Computed values

Within HSE06, a substitutional La impurity at the Si site in sinoite (Si2ON2) is found to have a zero-phonon line for electron capture in charge state 0 of 4.64 eV, a mean phonon energy ħω for electron capture at q = 0 of 84 meV and an emission FWHM at room temperature for electron capture in charge state 0 of 0.83 eV.
Within r2SCAN with HSE06 band edges, a substitutional O impurity at the P site in CuPt-ordered In0.5Ga0.5P (on the 3a site, fractional coordinates 0, 0, 0.62) is found to have a ZPL energy for hole capture by the 0 charge state of 1.17 eV, a lattice reorganization energy λ (h⁺ capture, initial q = 0) of 0.26 eV, an avg. phonon energy (h⁺ capture at q = 0) of 29 meV, a Huang–Rhys factor (lower bound) for hole capture in the 0 charge state of 9.2, a classical activation energy for non-radiative capture of a hole by the defect with charge 0 of 0.78 eV and a free-to-bound emission peak (radiative hole capture, initial q = 0) of 0.90 eV.
A Li interstitial in BeO [P42/mnm] was studied in r2SCAN with HSE06 band edges, where its ZPL energy for hole capture by the 0 charge state equals 7.77 eV, its lattice reorganization energy λ (h⁺ capture, initial q = 0) equals 2.54 eV, its avg. phonon energy (h⁺ capture at q = 0) equals 93 meV, its Huang–Rhys factor (lower bound) for hole capture in the 0 charge state equals 27.3, its classical activation energy for non-radiative capture of a hole by the defect with charge 0 equals 2.70 eV and its free-to-bound emission peak (radiative hole capture, initial q = 0) equals 5.24 eV.
A substitutional N impurity at the O site in K2TeO3 [P-3] was studied in r2SCAN with HSE06 band edges, where its ZPL energy for hole capture by the -1 charge state equals 2.58 eV, its lattice reorganization energy λ (h⁺ capture, initial q = -1) equals 0.74 eV, its avg. phonon energy (h⁺ capture at q = -1) equals 53 meV, its Huang–Rhys factor (lower bound) for hole capture in the -1 charge state equals 14.0, its classical activation energy for non-radiative capture of a hole by the defect with charge -1 equals 1.13 eV and its free-to-bound emission peak (radiative hole capture, initial q = -1) equals 1.83 eV.
Interstitial H in In2MoO6 [P42/mnm] was studied in r2SCAN with HSE06 band edges (remark: further charges may be stable; Its formation energy is below zero at every Fermi level, so either the crystal takes up this defect in bulk, or a competing phase that would limit it isn't listed), where its ZPL energy for hole capture by the 0 charge state equals 2.14 eV, its lattice reorganization energy λ (h⁺ capture, initial q = 0) equals 0.57 eV, its avg. phonon energy (h⁺ capture at q = 0) equals 82 meV, its Huang–Rhys factor (lower bound) for hole capture in the 0 charge state equals 6.9, its classical activation energy for non-radiative capture of a hole by the defect with charge 0 equals 1.09 eV and its free-to-bound emission peak (radiative hole capture, initial q = 0) equals 1.57 eV.
Within r2SCAN with HSE06 band edges, a vacant O site in α-Ga2O3 (remark: further charges may be stable) is found to have a ZPL energy for hole capture by the 0 charge state of 3.09 eV, a lattice reorganization energy λ (h⁺ capture, initial q = 0) of 1.43 eV, an avg. phonon energy (h⁺ capture at q = 0) of 41 meV, a Huang–Rhys factor (lower bound) for hole capture in the 0 charge state of 34.5, a classical activation energy for non-radiative capture of a hole by the defect with charge 0 of 0.48 eV and a free-to-bound emission peak (radiative hole capture, initial q = 0) of 1.66 eV.
A vacant P site in InAl2P3 [Cc] (on the 4a site, fractional coordinates 0.14, 0.09, 0.39) was studied in r2SCAN with HSE06 band edges, where its ZPL energy for hole capture by the 0 charge state equals 1.43 eV, its lattice reorganization energy λ (h⁺ capture, initial q = 0) equals 0.39 eV, its avg. phonon energy (h⁺ capture at q = 0) equals 24 meV, its Huang–Rhys factor (lower bound) for hole capture in the 0 charge state equals 16.6, its classical activation energy for non-radiative capture of a hole by the defect with charge 0 equals 0.69 eV and its free-to-bound emission peak (radiative hole capture, initial q = 0) equals 1.04 eV.
Within r2SCAN+rVV10 with HSE06 band edges, a substitutional Si impurity at the Al site in K3Al2As3 [P21/m] is found to have a ZPL energy for hole capture by the 0 charge state of 1.53 eV, a lattice reorganization energy λ (h⁺ capture, initial q = 0) of 0.28 eV, an avg. phonon energy (h⁺ capture at q = 0) of 24 meV, a Huang–Rhys factor (lower bound) for hole capture in the 0 charge state of 11.7, a classical activation energy for non-radiative capture of a hole by the defect with charge 0 of 1.40 eV and a free-to-bound emission peak (radiative hole capture, initial q = 0) of 1.25 eV.
Ta on Hf's site in 1T-HfS2 [P-3m1] was studied in r2SCAN+rVV10 with HSE06 band edges, where its ZPL energy for hole capture by the 0 charge state equals 1.19 eV, its lattice reorganization energy λ (h⁺ capture, initial q = 0) equals 0.28 eV, its avg. phonon energy (h⁺ capture at q = 0) equals 32 meV, its Huang–Rhys factor (lower bound) for hole capture in the 0 charge state equals 8.6, its classical activation energy for non-radiative capture of a hole by the defect with charge 0 equals 0.74 eV and its free-to-bound emission peak (radiative hole capture, initial q = 0) equals 0.91 eV.
Fe on Ga's site in GaAl3As4 [P-43m] was studied in r2SCAN with HSE06 band edges, where its ZPL energy for hole capture by the -1 charge state equals 1.05 eV, its lattice reorganization energy λ (h⁺ capture, initial q = -1) equals 0.08 eV, its free-to-bound emission peak (radiative hole capture, initial q = -1) equals 0.96 eV and its PL band width W(300 K) for hole capture by the -1 state equals 0.15 eV.
Within r2SCAN with HSE06 band edges, N on O's site in titanite-type CaGe2O5 [C2/c] (site 8f at 0.19 0.44 0.93) is found to have a zero-phonon line for electron capture in charge state 0 of 2.51 eV, a lattice reorganization energy λ (e⁻ capture, initial q = 0) of 1.39 eV, a mean phonon energy ħω for electron capture at q = 0 of 57 meV, a lower-bound Huang-Rhys factor for capture of an electron by the defect with charge 0 of 24.4, a classical energy barrier to non-radiative electron capture by the defect in charge state 0 of 0.23 eV and a luminescence peak if a centre of charge 0 captures an electron radiatively of 1.12 eV.
A vacant O site in AgBi3O2(PO4)2 [P1] (on the 1a site, fractional coordinates 0.82, 0.35, 0.01) was studied in r2SCAN with HSE06 band edges (remark: further charges may be stable), where its zero-phonon line for electron capture in charge state +1 equals 2.07 eV, its lattice reorganization energy λ (e⁻ capture, initial q = +1) equals 0.93 eV, its mean phonon energy ħω for electron capture at q = +1 equals 40 meV, its lower-bound Huang-Rhys factor for capture of an electron by the defect with charge +1 equals 23.4, its classical energy barrier to non-radiative electron capture by the defect in charge state +1 equals 0.34 eV and its luminescence peak if a centre of charge +1 captures an electron radiatively equals 1.13 eV.
Within r2SCAN with HSE06 band edges, a vacant In site in ordered In0.5Al0.5N [Pna21] is found to have a zero-phonon line for electron capture in charge state +3 of 1.67 eV, a lattice reorganization energy λ (e⁻ capture, initial q = +3) of 0.62 eV, a mean phonon energy ħω for electron capture at q = +3 of 57 meV, a classical energy barrier to non-radiative electron capture by the defect in charge state +3 of 0.44 eV, a luminescence peak if a centre of charge +3 captures an electron radiatively of 1.05 eV and an emission FWHM at room temperature for electron capture in charge state +3 of 0.49 eV.
Within r2SCAN+rVV10 with HSE06 band edges, a substitutional Cl impurity at the Se site in CsGaSe3 [P21/c] (4e Wyckoff site, (x, y, z) = (0.5, 0.67, 0.69)) (remark: further charges may be stable) is found to have a zero-phonon line for electron capture in charge state +1 of 1.51 eV and a classical energy barrier to non-radiative electron capture by the defect in charge state +1 of 0.03 eV.
Within r2SCAN with HSE06 band edges, a substitutional Si impurity at the Ge site in α-PbO2-type GeO2 [Pbcn] is found to have a zero-phonon line for electron capture in charge state +1 of 3.19 eV, a lattice reorganization energy λ (e⁻ capture, initial q = +1) of 1.20 eV, a mean phonon energy ħω for electron capture at q = +1 of 66 meV, a lower-bound Huang-Rhys factor for capture of an electron by the defect with charge +1 of 18.1, a classical energy barrier to non-radiative electron capture by the defect in charge state +1 of 0.83 eV and a luminescence peak if a centre of charge +1 captures an electron radiatively of 1.99 eV.
Within r2SCAN+rVV10 with HSE06 band edges, antisite Sb on the Sc sublattice in CuScSb2S5 [Cmc21] (remark: further charges may be stable) is found to have a zero-phonon line for electron capture in charge state +2 of 1.26 eV, a lattice reorganization energy λ (e⁻ capture, initial q = +2) of 0.31 eV, a mean phonon energy ħω for electron capture at q = +2 of 32 meV, a lower-bound Huang-Rhys factor for capture of an electron by the defect with charge +2 of 9.7, a classical energy barrier to non-radiative electron capture by the defect in charge state +2 of 0.74 eV and a luminescence peak if a centre of charge +2 captures an electron radiatively of 0.95 eV.